DFT results

[r2SCAN] palladium monoselenide in P42/mbc, #135: unit-cell volume = 963.8 Å³, number of atoms in the cell = 48, volume per atom = 20.08 Å³
[r2SCAN+rVV10] CoTeS in P3m1, #156: cell volume V (Z = 1) = 56.10 Å³